{"compound": "monoclinic CrAmOS2", "space_group": "#12", "method": "DFT (r2SCAN)", "Am spin moment magnitude (with SOC) [μB]": 5.23, "total spin magnetic moment with spin-orbit coupling [μB per formula unit]": 8.84}
{"compound": "CaLaAgTe3", "space_group": "P21/m", "system": "interstitial H", "method": "r2SCAN+rVV10 with HSE06 band edges", "remark": "further charges may be stable", "zero-phonon line for hole capture in charge state -1 [eV]": 0.71, "Franck-Condon shift dFC for capture of a hole by a center of charge -1 [eV]": 0.43, "⟨ħω⟩ (h⁺ capture, initial q = -1) [meV]": 34, "classical barrier height Eb for nonradiative h⁺ capture at q = -1 [eV]": 0.05}
{"compound": "rhombohedral MgZn2IrO6", "space_group": "#146", "method": "DFT (r2SCAN)", "remark": "without LO-TO splitting", "top zone-centre optical mode [cm-1]": 731}
{"compound": "monoclinic Tl2ThSnTe4", "space_group": "#10", "method": "r2SCAN+rVV10", "theoretical Eg [eV]": 0.9}
{"compound": "cubic Sr6BiO8", "space_group": "#225", "method": "DFT (r2SCAN)", "mean net atomic charge of Sr from Bader analysis [e]": 1.56, "mean net atomic charge of Bi from Bader analysis [e]": 2.02, "mean net atomic charge of O from Bader analysis [e]": -1.42}
{"compound": "hexagonal LuAlCO", "space_group": "#186", "method": "DFT (r2SCAN)", "abs(CQ) for Al [MHz]": 0.323, "highest pure quadrupole resonance frequency of aluminum [MHz]": 0.097, "principal EFG component Vzz at the C site [×10²¹ V/m²]": -0.35, "EFG asymmetry parameter η at the C site": 0.00, "principal EFG component Vzz at the O site [×10²¹ V/m²]": 2.03, "EFG asymmetry parameter η at the O site": 0.00}
{"compound": "orthorhombic Eu4AgAs", "space_group": "#65", "method": "rVV10", "lowest optical phonon frequency at Γ (imaginary shown as negative) [cm-1]": 54.02}
{"compound": "Rb2Po5", "space_group": "C2/m", "method": "r2SCAN+rVV10", "Po 6p contribution to N(EF) in states per eV per Po atom": 0.082}